DFT results

Within r2SCAN meta-GGA, Ge4S6SeTe [R3m, No. 160] is found to have a volume per atom of 21.2 A^3/atom.
Within r2SCAN meta-GGA, Sm3GaO6 [Cmc21] is found to have an elastic stiffness C44 of 56.8 GPa, an elastic stiffness C55 of 48.6 GPa and an elastic stiffness C66 of 47.9 GPa.
Within r2SCAN+rVV10, the (211) surface of CdTe3 [Im-3m] is found to have a γ_surf of 0.35 J m-2.
nickel cobalt telluride (NiCoTe4) [P2/m, No. 10] was studied in r2SCAN+rVV10, where its width of the photon-energy range with hyperbolic dispersion equals 0.00 eV and its mean ε2 over 800–2500 nm (interband only, no Drude term) equals 31.
BaMgRuIn2 [P4/mmm] was studied in r2SCAN meta-GGA, where its absorption cross section per particle volume (C_abs/V) for a small sphere immersed in water, 400 to 700 nm equals 13 μm²/μm³ and its absorption cross section per particle volume (C_abs/V) for a small sphere immersed in water, 700 to 1350 nm equals 3.6 μm²/μm³.
Within r2SCAN+rVV10, Ag (110) [Fm-3m] on CaMnO3 (100) [Pnma] is found to have a shortest interatomic distance across the interface of 2.18 Å and an interface dipole (ID) of -1.82 eV.
Sr6Co(CN2)2N3 [P21212] was studied in r2SCAN meta-GGA, where its slope of ω(P) for the highest-energy phonon equals 5.4 cm-1/GPa, its mode Grüneisen parameter γ(ω_max) equals 0.16, its lowest Grüneisen parameter among modes from 50 cm-1 upward equals 0.12 and its elastic bulk modulus equals 63 GPa.
Within r2SCAN+rVV10, PbSiTe3 [P-31m, No. 162] is found to have a mass density of 6.350 g/cm3, a mean nearest-neighbour (NN) spacing of 2.615 Å, an a of 7.248 Å, a lattice parameter c of 7.105 Å and an average distance d_avg from Pb to the 6 nearest atoms of 3.175 Å.